First-principles data

LiUSb₂ [P4/nmm]
functional: r2SCAN+rVV10
conventional cell volume (Z = 2): 197.8 Å³

Mg9Zn3As4Te6 [P3m1]
functional: r2SCAN+rVV10
unit cell volume: 503.4 Å³
number of formula units Z: 1

tetrataenite (FeNi)
functional: EAM (force field)
unit cell volume (2 atoms): 22.67 Å³

Be₂GeSe₄ [I4̄]
functional: DFT-r2SCAN
unit cell volume: 289.1 Å³
number of atoms in the cell: 14

Sr₂PbO₄ [P2₁/c]
functional: DFT-r2SCAN
volume of the conventional unit cell (Z = 4): 480.4 Å³

Lu2YN2I3 [C2/m]
functional: r2SCAN+rVV10
unit cell volume: 411.2 Å³
number of formula units Z: 2
volume per atom: 25.70 Å³

CdSnP₂ [P4̄m2]
functional: rSCAN
volume of the unit cell: 101.7 Å³
number of atoms in the cell: 4

MgVSiO4 [Imma]
functional: r2SCAN+U
cell volume (84 atoms): 814.0 Å³